We ran r2SCAN+U on orthorhombic Li5CrCl8 [Cmmm, orthorhombic] and found that its vibrational free energy (50 K) is 37 meV/atom, its vibrational free energy (100 K) is 35 meV/atom, its vibrational free energy (200 K) is 19 meV/atom, its vibrational free energy (298 K) is -6 meV/atom, its vibrational free energy (600 K) is -126 meV/atom and its vibrational free energy (1000 K) is -344 meV/atom.
When monoclinic La3Pt4As2 [C2/m, monoclinic] is calculated with r2SCAN, the resistivity times mean free path along worst axis is 146 ×10⁻¹⁶ Ω m².
We ran r2SCAN on tetragonal BeAu2SiS4 [I-4, tetragonal] and found that its volume is 18.8 Å³/atom.
We ran r2SCAN on orthorhombic CrTh3N6 [Cmc2_1, orthorhombic] and found that its energy above hull is 0.0 meV/atom, its cohesive energy is 6.58 eV/atom, its density is 8.92 g/cm³ and its formation energy with spin-orbit coupling is -1.575 eV/atom.